| Crystal | Space group | Functional | Result |
|---|---|---|---|
| orthorhombic ordered Ta₀.₅Nb₀.₅B | #38 | SevenNet-l3i5 (machine-learned potential) | unit cell volume 91.80 Å³; number of atoms in the cell 8 |
| orthorhombic Cs₂GeCl₄ | #63 | r2SCAN+rVV10 | unit cell volume (28 atoms) 949.5 Å³ |
| hexagonal Sn₃GaHf₅ | #193 | PET-OMat-S (machine-learned potential) | volume of the unit cell 376.9 Å³; number of formula units Z 2; volume per atom 20.94 Å³ |
| monoclinic GdY₂Sc₃O₁₂ | #8 | r2SCAN | cell volume 425.5 Å³; number of formula units Z 2; volume per atom 11.82 Å³ |
| Ta2NbIn2Se6 | R32 | PBEsol | unit cell volume (hexagonal axes) 755.9 Å³; number of formula units Z 3; volume per atom 22.91 Å³ |
| hexagonal PtMnSi | #187 | r2SCAN | unit-cell volume 43.68 Å³; number of formula units Z 1; volume per atom 14.56 Å³ |
| Ca5YPd6 | Cmmm | r2SCAN | unit cell volume 516.5 Å³; number of formula units Z 2 |
| hexagonal NbS | #187 | OFR2 | cell volume V (2 atoms) 30.83 Å³ |
| trigonal YbIBr | #156 | r2SCAN+rVV10 | cell volume (Z = 1) 105.4 Å³; volume per atom 35.13 Å³ |
| Ga2InN3 | P21/m | PET-OMat-S (machine-learned potential) | volume of the unit cell (Z = 2) 156.0 Å³; volume per atom 13.00 Å³ |
| monoclinic ScY₃La | #15 | r2SCAN | cell volume (Z = 8) 1303 Å³ |
| Tl9SbTe6 | I4 | r2SCAN+rVV10 | unit cell volume (Z = 2) 1037 Å³ |
| tetragonal K₂TeBr₄ | #139 | LDA | unit cell volume (14 atoms) 446.3 Å³ |
| TiO2(B) | C2/m | TM | unit cell volume 290.7 Å³; number of formula units Z 8; volume per atom 12.11 Å³ |
| monoclinic Zn₂SnCdTe₄ | #12 | PBEsol | unit-cell volume 408.3 Å³; number of formula units Z 2 |
| orthorhombic GaTiSi | #63 | HSE06 | unit-cell volume 178.2 Å³; number of atoms in the cell 12 |
| tetragonal TaTiSe | #129 | r2SCAN | cell volume V 114.7 Å³; number of atoms in the cell 6 |
| orthorhombic NiNa₂F₄ | #65 | r2SCAN+rVV10 | unit cell volume (Z = 2) 183.3 Å³ |
| monoclinic W₂InCuO₈ | #15 | r2SCAN+D3(BJ) | cell volume V 549.8 Å³; number of formula units Z 4 |
| triclinic Ba₂P₂PoS₅ | #2 | r2SCAN+rVV10 | unit cell volume (20 atoms) 552.4 Å³; volume per atom 27.62 Å³ |
| triclinic In₂HgTe₂Se₂ | #1 | r2SCAN+rVV10 | volume of the unit cell (Z = 1) 223.2 Å³ |
| cubic Be₄S₃O | #215 | r2SCAN+rVV10 | unit cell volume 97.37 Å³; number of atoms in the cell 8 |
| rhombohedral CsSbBr₆ | #148 | PBEsol | conventional cell volume (hexagonal axes) 822.5 Å³; number of atoms in the cell 24; volume per atom 34.27 Å³ |
| A15 Nb₃Ge | - | r2SCAN | unit cell volume (Z = 2) 136.1 Å³ |